Simulation summary

Within Boltzmann equation in r2SCAN, with Ca's mass set to 15, Ca5P8 (C2/m) (temperature: 300, grain: 50, mass of: Ca, mass: 15.0) is found to have a share of the lattice thermal conductivity that is tunnelling between modes at 300 K by the Boltzmann equation in r2SCAN, with one element's mass changed of 3.00 %, a share of the heat-carrying phonons' scattering that is by four-phonon collisions at 300 K by the Boltzmann equation in r2SCAN, with one element's mass changed of 7.0 %, a free path beyond which half of the heat is carried at 300 K by the Boltzmann equation in r2SCAN, with one element's mass changed of 44.1 nm, a lattice thermal conductivity along a at 300 K by the Boltzmann equation in r2SCAN, with one element's mass changed of 7.12 W/(m K), a lattice thermal conductivity along b at 300 K by the Boltzmann equation in r2SCAN, with one element's mass changed of 6.75 W/(m K) and a lattice thermal conductivity along c at 300 K by the Boltzmann equation in r2SCAN, with one element's mass changed of 8.21 W/(m K).
Ag (110) grown on LaLuO3 (100) was studied in r2SCAN+rVV10 (remark: this method failed a lab check: work of separation), where its work of separation equals 1.06 J/m².
Within r2SCAN+DMFT at 600 K with a fixed double counting, V12FeGa3 (Pmmm) is found to have a magnetic ions' share of the states at the poorer edge of the gap by DMFT, taken as 0 if there is no gap or a wide band sets it of 0.00 % and a mean lasting moment of the Fe atoms by DMFT of 0.11 μB.
SmBr3 (Cmcm) was studied in r2SCAN+rVV10, where its hole density of states mass equals 1.7 m_e, its effective density of valence states at 300 K equals 5.4e+19 per cm³ and its distance to the next valence band equals 0.22 eV.
TiMo3 (Immm) was studied in G0W0@r2SCAN, where its lifetime of electrons at 2 eV by G0W0 equals 12.2 fs, its inelastic mean free path of electrons at 2 eV by G0W0 equals 5.8 nm, its inelastic mean free path of electrons at 5 eV by G0W0 equals 1.1 nm, its lifetime of holes at 2 eV by G0W0 equals 6.5 fs and its inelastic mean free path of holes at 2 eV by G0W0 equals 1.8 nm.
Zn2CoTeO6 (C2/c) (at 300 K) was studied in r2SCAN+U, where its lattice thermal conductivity equals 11 W/(m K), its isotopically pure lattice thermal conductivity equals 11 W/(m K), its lattice thermal conductivity in 100 nm grains equals 5.3 W/(m K), its lattice thermal diffusivity equals 4.0 mm²/s, its isochoric heat capacity equals 2.74 MJ/(m³ K) and its heat capacity weighted anharmonic linewidth percent of frequency equals 1.7.
Within r²SCAN, Y3ONSe2 (C2/m) is found to have a nearest neighbours (Y–N) of 2.16 Å, a nearest neighbours (Y–O) of 2.27 Å and a nearest neighbours (Y–Se) of 2.84 Å.
Within r²SCAN, PdCuAu (I4mm) is found to have a mean Bader charge (Pd) of -0.12 e, a mean Bader charge (Cu) of 0.33 e and a mean Bader charge (Au) of -0.21 e.
Within r²SCAN, perovskite LuGaO3 (temperature: 600 K) is found to have a cubic forces at classical thermal displacements percent of harmonic of 20, a four phonon percent of heat carrying phonons scattering of 14 and a tunnelling percent of conductivity of 22.
Within r²SCAN, AgBSe2 (Cc) (under an applied pressure of 4 GPa) is found to have a lowest optical phonon at the zone centre (negative if imaginary) of 32.84 cm⁻¹.
TiAlN2 (001) [rock salt (100)] grown on Ba5Sb4 (100) was studied in r2SCAN+rVV10 (remark: this method failed a lab check: work of separation), where its work of separation equals 1.11 J/m².
Within r2SCAN+D3(BJ), PdNb2S4Se2 (C2/m) (ε = +1% along [010], all other strain components zero) is found to have a mean distance to the nearest neighbour of 2.427 Å, a shortest distance from Nb to its first shell of neighbours of 2.482 Å and a longest distance from Nb to its first shell of neighbours of 2.628 Å.
Within r²SCAN, Sr2PdAl (R3m) is found to have a lattice constant a of 4.381 Å, a lattice constant c of 25.00 Å, a density of 3.700 g/cm³ and a mean distance to the nearest neighbour of 2.934 Å.
CsK2Br3 (Immm) was studied in GGA-PBEsol, where its lowest optical phonon at the zone centre (negative if imaginary) equals 41.75 cm⁻¹, its mean electronic relative permittivity equals 2.636 and its long-wavelength refractive index (mean over directions) equals 1.624.
Within r²SCAN, La12GeSi5 (Immm) is found to have a net magnetic moment of 0.00 μB/atom.
Y6Ru2In (Immm) was studied in r²SCAN, where its nearest neighbours (Ru–Ru) equals 2.57 Å, its nearest neighbours (Y–Ru) equals 2.75 Å, its nearest neighbours (Ru–In) equals 3.14 Å and its nearest neighbours (Y–In) equals 3.17 Å.